Calculated properties

crystal  space group  functional  result
Cu3Al2  R-3m  DFT-PBEsol  cell volume (hexagonal axes, Z = 3) 194.9 Å³
Ba4Cu2Sb3P  Cm  DFT-HSE06  cell volume (20 atoms) 662.0 Å³